Ca-Mg-Cd compound CaMg2Cd6 [Immm, no. 71]
functional: r2SCAN+rVV10
unit cell volume: 408.1 Å³
number of formula units Z: 2

SnZn2PSb [P4mm, no. 99]
functional: PBE
unit cell volume (Z = 1): 126.0 Å³